Computed values

trigonal AlSnSbO6 in P-31c was studied in DFT-r2SCAN, where its mean onsite force constant of the aluminum atoms equals 320 N/m, its mean onsite force constant of the tin atoms equals 358 N/m, its mean onsite force constant of the antimony atoms equals 643 N/m and its mean onsite force constant of the oxygen atoms equals 263 N/m. Within r2SCAN+rVV10, triclinic C12H26Cl2N2O2 in P-1 is found to have a mean onsite force constant of the carbon atoms of 802 N/m, a mean onsite force constant of the hydrogen atoms of 231 N/m, a mean onsite force constant of the oxygen atoms of 492 N/m, a mean onsite force constant of the nitrogen atoms of 900 N/m and a mean onsite force constant of the chlorine atoms of 42 N/m. Within DFT-r2SCAN, monoclinic SrGeN2 in C2/c is found to have a mean onsite force constant of the strontium atoms of 112 N/m, a mean onsite force constant of the germanium atoms of 417 N/m and a mean onsite force constant of the nitrogen atoms of 241 N/m. hexagonal YCuAl in P-62m was studied in DFT-r2SCAN, where its mean onsite force constant of the yttrium atoms equals 105 N/m, its mean onsite force constant of the copper atoms equals 78 N/m and its mean onsite force constant of the aluminum atoms equals 93 N/m. orthorhombic PtP2O6 in Pmna was studied in DFT-r2SCAN, where its mean onsite force constant of the platinum atoms equals 411 N/m, its mean onsite force constant of the phosphorus atoms equals 993 N/m and its mean onsite force constant of the oxygen atoms equals 409 N/m. Within DFT-r2SCAN, hexagonal cadmium oxide (CdO) in P63/mmc is found to have a mean onsite force constant of the cadmium atoms of 141 N/m and a mean onsite force constant of the oxygen atoms of 131 N/m. Within DFT-r2SCAN, cubic LaAuSn in F-43m is found to have a mean onsite force constant of the lanthanum atoms of 124 N/m, a mean onsite force constant of the gold atoms of 71 N/m and a mean onsite force constant of the tin atoms of 84 N/m. monoclinic SrPd(PO4)2 in C2/c was studied in DFT-r2SCAN, where its mean onsite force constant of the strontium atoms equals 91 N/m, its mean onsite force constant of the palladium atoms equals 622 N/m, its mean onsite force constant of the phosphorus atoms equals 936 N/m and its mean onsite force constant of the oxygen atoms equals 342 N/m. MnFe3Te4 in Cm was studied in DFT-r2SCAN, where its mean onsite force constant of the manganese atoms equals 100 N/m, its mean onsite force constant of the iron atoms equals 98 N/m and its mean onsite force constant of the tellurium atoms equals 108 N/m. monoclinic Na2MnTiS4 in P2/m was studied in DFT-r2SCAN, where its mean onsite force constant of the sodium atoms equals 40 N/m, its mean onsite force constant of the manganese atoms equals 85 N/m, its mean onsite force constant of the titanium atoms equals 103 N/m and its mean onsite force constant of the sulfur atoms equals 100 N/m. Within DFT-r2SCAN, monoclinic Na3Gd(BO3)2 in P21/c is found to have a mean onsite force constant of the sodium atoms of 59 N/m, a mean onsite force constant of the gadolinium atoms of 235 N/m, a mean onsite force constant of the boron atoms of 627 N/m and a mean onsite force constant of the oxygen atoms of 300 N/m. tetragonal Y2CoIn8 in P4/mmm was studied in DFT-r2SCAN, where its mean onsite force constant of the yttrium atoms equals 104 N/m, its mean onsite force constant of the cobalt atoms equals 101 N/m and its mean onsite force constant of the indium atoms equals 80 N/m. Within DFT-r2SCAN, CaRuF6 in R-3 is found to have a mean onsite force constant of the calcium atoms of 136 N/m, a mean onsite force constant of the ruthenium atoms of 725 N/m and a mean onsite force constant of the fluorine atoms of 129 N/m. tetragonal silver gallium oxide (AgGaO2) in I-42d was studied in DFT-r2SCAN, where its mean onsite force constant of the silver atoms equals 48 N/m, its mean onsite force constant of the gallium atoms equals 357 N/m and its mean onsite force constant of the oxygen atoms equals 225 N/m. Within DFT-r2SCAN, CsCN5 in P21/c is found to have a mean onsite force constant of the cesium atoms of 28 N/m, a mean onsite force constant of the carbon atoms of 801 N/m and a mean onsite force constant of the nitrogen atoms of 570 N/m. Within DFT-r2SCAN, monoclinic Sc2Se2S in C2/m is found to have a mean onsite force constant of the scandium atoms of 122 N/m, a mean onsite force constant of the selenium atoms of 108 N/m and a mean onsite force constant of the sulfur atoms of 114 N/m. La3BeInS7 in P63 was studied in DFT-r2SCAN, where its mean onsite force constant of the lanthanum atoms equals 108 N/m, its mean onsite force constant of the beryllium atoms equals 107 N/m, its mean onsite force constant of the indium atoms equals 144 N/m and its mean onsite force constant of the sulfur atoms equals 101 N/m. orthorhombic Bi2GeS4 in Pnma was studied in r2SCAN+rVV10, where its mean onsite force constant of the bismuth atoms equals 99 N/m, its mean onsite force constant of the germanium atoms equals 73 N/m and its mean onsite force constant of the sulfur atoms equals 85 N/m. L12 ZrIr3 in Pm-3m was studied in DFT-r2SCAN, where its mean onsite force constant of the zirconium atoms equals 214 N/m and its mean onsite force constant of the iridium atoms equals 218 N/m. rhombohedral AgFe(CO3)2 in R-3 was studied in r2SCAN+U, where its mean onsite force constant of the silver atoms equals 55 N/m, its mean onsite force constant of the iron atoms equals 233 N/m, its mean onsite force constant of the carbon atoms equals 852 N/m and its mean onsite force constant of the oxygen atoms equals 389 N/m. Within r2SCAN+rVV10, tetragonal ordered Cd0.75Zn0.25Te in I-42m is found to have a mean onsite force constant of the cadmium atoms of 78 N/m, a mean onsite force constant of the zinc atoms of 81 N/m and a mean onsite force constant of the tellurium atoms of 110 N/m. monoclinic CaGaF5 in C2/c was studied in DFT-r2SCAN, where its mean onsite force constant of the calcium atoms equals 147 N/m, its mean onsite force constant of the gallium atoms equals 383 N/m and its mean onsite force constant of the fluorine atoms equals 129 N/m. half-Heusler ScPtSb in F-43m was studied in DFT-r2SCAN, where its mean onsite force constant of the scandium atoms equals 141 N/m, its mean onsite force constant of the platinum atoms equals 142 N/m and its mean onsite force constant of the antimony atoms equals 164 N/m. Within r2SCAN+U+rVV10, triclinic Tl2Ni(H2P2O7)2·2H2O in P-1 is found to have a mean onsite force constant of the thallium atoms of 30 N/m, a mean onsite force constant of the nickel atoms of 216 N/m, a mean onsite force constant of the hydrogen atoms of 214 N/m, a mean onsite force constant of the phosphorus atoms of 1028 N/m and a mean onsite force constant of the oxygen atoms of 411 N/m. Within DFT-r2SCAN, orthorhombic terbium metaborate (TbB3O6) in Pbcn is found to have a mean onsite force constant of the terbium atoms of 214 N/m, a mean onsite force constant of the boron atoms of 594 N/m and a mean onsite force constant of the oxygen atoms of 400 N/m. Within DFT-r2SCAN, Sr(NO3)2 in Pa-3 is found to have a mean onsite force constant of the strontium atoms of 87 N/m, a mean onsite force constant of the nitrogen atoms of 966 N/m and a mean onsite force constant of the oxygen atoms of 387 N/m. Within DFT-r2SCAN, Ag2BeGeS4 in I-4 is found to have a mean onsite force constant of the silver atoms of 47 N/m, a mean onsite force constant of the beryllium atoms of 120 N/m, a mean onsite force constant of the germanium atoms of 247 N/m and a mean onsite force constant of the sulfur atoms of 151 N/m. Within DFT-r2SCAN, triclinic BaH2SiP4O14 in P-1 is found to have a mean onsite force constant of the barium atoms of 79 N/m, a mean onsite force constant of the hydrogen atoms of 184 N/m, a mean onsite force constant of the silicon atoms of 496 N/m, a mean onsite force constant of the phosphorus atoms of 1055 N/m and a mean onsite force constant of the oxygen atoms of 411 N/m. Within r2SCAN+rVV10, tetragonal KPb2Br5 in I4/mcm is found to have a mean onsite force constant of the potassium atoms of 17 N/m, a mean onsite force constant of the lead atoms of 54 N/m and a mean onsite force constant of the bromine atoms of 43 N/m. Within r2SCAN+rVV10, monoclinic CuPtS4 in C2/c is found to have a mean onsite force constant of the copper atoms of 113 N/m, a mean onsite force constant of the platinum atoms of 252 N/m and a mean onsite force constant of the sulfur atoms of 181 N/m. Within DFT-r2SCAN, orthorhombic silicon disulfide (SiS2) in Pna21 is found to have a mean onsite force constant of the silicon atoms of 299 N/m and a mean onsite force constant of the sulfur atoms of 176 N/m.